| crystal | space group | case | method | remark | result |
|---|---|---|---|---|---|
| Fe3 Sn5 Y2 | C2/m | - | r²SCAN | - | Sn 5p electron count per atom (filled states) 2.9; Sn 5p-band center vs. E_F (occupied states) -3.36 eV |
| Bi1 S3 Sc1 | R3c | biaxially strained by -1% in the (0001) plane | HSE06 | - | computed E_g 2.40 eV |
| Al1 C3 Ti2 W2 | P6_3/mmc | - | r²SCAN | - | energy above the convex hull of competing phases 18 meV atom⁻¹; cohesive energy per atom 7.04 eV per atom; electronic density of states at the Fermi level N(E_F) 0.35 per eV per atom |
| Eu1 N1 O4 | Aem2 | - | r²SCAN+rVV10 | - | magnetic moment 1.00 μ_B/atom |
| RbGeTe2 | I4/mcm | - | LAK | - | density of states N(E) averaged over approximately E_F ± 0.2 eV 0.284 states/eV per atom |
| Al4 Fe1 Ru3 | P4/mmm | - | r²SCAN | without LO-TO splitting | top zone-centre optical mode 376 cm⁻¹ |
| AgCuGa2Se4 | I-4 | at 6 GPa | LDA | - | mean atomic volume 20.8 A^3/atom |
| (33-1) Cd1 Mg2 Se3 surface | Cc | top layer Cd1 Mg2 Se3, then Cd1 Mg2 Se3, from the bulk band edges | r²SCAN+rVV10 | - | valence band maximum below the vacuum level 6.41 eV |
| Al1 O22 Sr2 V11 | Amm2 | - | r²SCAN+U | - | ∂E_g/∂p -13.2 meV/GPa; computed slope of E_g versus the natural logarithm of volume 2.47 eV; computed slope of the minimum direct gap vs. ln(V/V_0) 2.49 eV; logarithmic volume derivative of the magnetic moment 0.23; bulk modulus 187 GPa |
| Ag2 O7 Ru2 | Fd-3m | - | r²SCAN | - | magnetic moment 0.15 μ_B/atom |
| lanthanum monoxide | Fddd | - | r²SCAN | - | enthalpy of formation -3.04 eV per atom |
| Ag4 Al6 Sr1 | P-6m2 | - | r²SCAN | - | unscreened free-electron (Drude) plasma energy 4.56 eV; lowest unscreened intraband plasma energy over electric-field directions 3.96 eV; first (lowest) plasmon energy 13.22 eV; localised surface plasmon Q factor (−ε_1/ε_2) for 633 nm light 0.60; solar-weighted absorptance of an optically thick sample 30 %; VLT (10 nm film) 21 % |
| O15 Ra5 Ta4 | P-3m1 | - | HSE06 | - | magnetic moment 0.00 μ_B/atom |
| film of cubic AlAs(100) on orthorhombic Mg2SiO4(101) | - | - | r²SCAN+rVV10 | - | interface separation energy 1.97 J/m^2; shortest interfacial contact distance 1.75 Å; dipole-induced potential shift at the interface 2.91 eV |
| (211) Ag71 Al8 Ir1 surface | P4/m | slab: large | learned potential, on a structure that it relaxed and DFT didn't | - | H2O adsorption energy E_ads by machine-learned force field (MLFF-optimised geometry, not re-optimised with DFT) -0.50 eV; NH3 adsorption energy E_ads by machine-learned force field (MLFF-optimised geometry, not re-optimised with DFT) -0.88 eV; E_ads(H2O) − E_ads(NH3) (MLIP energies, MLIP-relaxed geometry, no DFT relaxation) 0.38 eV |
| Ca1 Dy1 Te2 | P4/mmm | - | r²SCAN | - | bulk elastic modulus 55 GPa |
| Bi1 Nb2 Ti6 | P2_1/m | - | r²SCAN | - | ⟨V_Bader⟩(Ti) 15.0 Å³; ⟨V_Bader⟩(Nb) 22.9 Å³; ⟨V_Bader⟩(Bi) 29.4 Å³ |
| K1 Li1 Na1 S4 V1 | I-4 | at the lattice parameters of KNaLiVSe4 | PBEsol | without LO-TO splitting | top zone-centre optical mode 450 cm⁻¹ |
| Ga1 In1 Te3 | Cc | - | r²SCAN+rVV10 | without LO-TO splitting | top zone-centre optical mode 223 cm⁻¹ |
| Nb4Rh | Fmmm | - | r²SCAN | - | R at λ = 450 nm 55 %; R at λ = 550 nm 59 %; R at λ = 633 nm 65 %; R at λ = 650 nm 67 % |
| Fm-3m Pt(110) on F-43m SiGe(110) | - | - | r²SCAN+rVV10 | this method failed a lab check: work of separation | interface separation energy 5.07 J/m^2 |
| Ca2 Cl9 Cs3 Sn1 | P-3m1 | - | r²SCAN+rVV10 | - | mean Bader effective charge Q_B of Cs 0.89 e; mean Bader effective charge Q_B of Ca 1.58 e; mean Bader effective charge Q_B of Sn 1.37 e; mean Bader effective charge Q_B of Cl -0.80 e |
| I41/amd TaBO4(110) on Ibam SiSe2(110) | - | - | r²SCAN+rVV10 | - | interface separation energy 0.162 J/m^2; shortest interfacial contact distance 3.00 Å; dipole-induced potential shift at the interface 0.124 eV |
| Cu3Au(111) on TiO2(101) (anatase structure) | - | - | r²SCAN+rVV10 | - | interfacial distance 2.07 Å |